DFT results

## lithium nitridotungstate (Li6WN4) (space group P42/nmc)
DFT-r2SCAN results
vibrational entropy S_vib at T = 50 K: 4 J/(mol K)
vibrational entropy S_vib at T = 100 K: 23 J/(mol K)
vibrational entropy S_vib at T = 200 K: 84 J/(mol K)
vibrational entropy S_vib at T = 298 K: 148 J/(mol K)
vibrational entropy S_vib at T = 600 K: 305 J/(mol K)
vibrational entropy S_vib at T = 1000 K: 436 J/(mol K)

## Ba4Co3NbO12 (space group P1)
r2SCAN+U results
vibrational entropy S_vib at T = 50 K: 30 J/(mol K)
vibrational entropy S_vib at T = 100 K: 110 J/(mol K)
vibrational entropy S_vib at T = 200 K: 278 J/(mol K)
vibrational entropy S_vib at T = 298 K: 420 J/(mol K)
vibrational entropy S_vib at T = 600 K: 724 J/(mol K)
vibrational entropy S_vib at T = 1000 K: 968 J/(mol K)

## Mn2(PO4)F (space group C2/c)
r2SCAN+U results
vibrational entropy S_vib at T = 50 K: 10.4 J/(mol K)
vibrational entropy S_vib at T = 100 K: 41.6 J/(mol K)
vibrational entropy S_vib at T = 200 K: 106.4 J/(mol K)
vibrational entropy S_vib at T = 298 K: 159.2 J/(mol K)
vibrational entropy S_vib at T = 600 K: 272.8 J/(mol K)
vibrational entropy S_vib at T = 1000 K: 368.0 J/(mol K)

## Na3MoO4Cl (space group P4/nmm)
DFT-r2SCAN results
vibrational entropy S_vib at T = 50 K: 19.8 J/(mol K)
vibrational entropy S_vib at T = 100 K: 72.0 J/(mol K)
vibrational entropy S_vib at T = 200 K: 166.5 J/(mol K)
vibrational entropy S_vib at T = 298 K: 235.8 J/(mol K)
vibrational entropy S_vib at T = 600 K: 375.3 J/(mol K)
vibrational entropy S_vib at T = 1000 K: 485.1 J/(mol K)

## zirconium(IV) nitride (Zr3N4) (space group R-3m)
DFT-r2SCAN results
vibrational entropy S_vib at T = 50 K: 8.4 J/(mol K)
vibrational entropy S_vib at T = 100 K: 33.6 J/(mol K)
vibrational entropy S_vib at T = 200 K: 87.5 J/(mol K)
vibrational entropy S_vib at T = 298 K: 134.4 J/(mol K)
vibrational entropy S_vib at T = 600 K: 238.0 J/(mol K)
vibrational entropy S_vib at T = 1000 K: 322.7 J/(mol K)

## CsMgSb (space group P4/nmm)
r2SCAN+rVV10 results
vibrational entropy S_vib at T = 50 K: 25.5 J/(mol K)
vibrational entropy S_vib at T = 100 K: 58.5 J/(mol K)
vibrational entropy S_vib at T = 200 K: 102.9 J/(mol K)
vibrational entropy S_vib at T = 298 K: 131.4 J/(mol K)
vibrational entropy S_vib at T = 600 K: 182.7 J/(mol K)
vibrational entropy S_vib at T = 1000 K: 220.5 J/(mol K)

## olivine MgCoSiO4
r2SCAN+U results
vibrational entropy S_vib at T = 50 K: 2.8 J/(mol K)
vibrational entropy S_vib at T = 100 K: 18.9 J/(mol K)
vibrational entropy S_vib at T = 200 K: 63.7 J/(mol K)
vibrational entropy S_vib at T = 298 K: 105.7 J/(mol K)
vibrational entropy S_vib at T = 600 K: 203.7 J/(mol K)
vibrational entropy S_vib at T = 1000 K: 287.0 J/(mol K)

## CaPdPt2O6 (space group Cmmm)
DFT-r2SCAN results
vibrational entropy S_vib at T = 50 K: 9 J/(mol K)
vibrational entropy S_vib at T = 100 K: 39 J/(mol K)
vibrational entropy S_vib at T = 200 K: 109 J/(mol K)
vibrational entropy S_vib at T = 298 K: 174 J/(mol K)
vibrational entropy S_vib at T = 600 K: 320 J/(mol K)
vibrational entropy S_vib at T = 1000 K: 441 J/(mol K)

## ZnRh2Te4 (space group Fd-3m)
r2SCAN+rVV10 results
vibrational entropy S_vib at T = 50 K: 28.0 J/(mol K)
vibrational entropy S_vib at T = 100 K: 90.3 J/(mol K)
vibrational entropy S_vib at T = 200 K: 189.0 J/(mol K)
vibrational entropy S_vib at T = 298 K: 254.1 J/(mol K)
vibrational entropy S_vib at T = 600 K: 373.1 J/(mol K)
vibrational entropy S_vib at T = 1000 K: 462.0 J/(mol K)

## CaS3O10 (space group P21/c)
DFT-r2SCAN results
vibrational entropy S_vib at T = 50 K: 27 J/(mol K)
vibrational entropy S_vib at T = 100 K: 80 J/(mol K)
vibrational entropy S_vib at T = 200 K: 176 J/(mol K)
vibrational entropy S_vib at T = 298 K: 256 J/(mol K)
vibrational entropy S_vib at T = 600 K: 437 J/(mol K)
vibrational entropy S_vib at T = 1000 K: 596 J/(mol K)

## NiAs-type MgTe (space group P63/mmc)
r2SCAN+rVV10 results
vibrational entropy S_vib at T = 50 K: 9.8 J/(mol K)
vibrational entropy S_vib at T = 100 K: 28.6 J/(mol K)
vibrational entropy S_vib at T = 200 K: 57.2 J/(mol K)
vibrational entropy S_vib at T = 298 K: 75.8 J/(mol K)
vibrational entropy S_vib at T = 600 K: 109.8 J/(mol K)
vibrational entropy S_vib at T = 1000 K: 135.2 J/(mol K)
lab value: MgTe (phase not stated): standard entropy 74.48 J/(mol K) (298.15 K)

## K3Ca2UTe6 (space group C2/m)
r2SCAN+rVV10 results
vibrational entropy S_vib at T = 50 K: 91 J/(mol K)
vibrational entropy S_vib at T = 100 K: 229 J/(mol K)
vibrational entropy S_vib at T = 200 K: 414 J/(mol K)
vibrational entropy S_vib at T = 298 K: 529 J/(mol K)
vibrational entropy S_vib at T = 600 K: 736 J/(mol K)
vibrational entropy S_vib at T = 1000 K: 887 J/(mol K)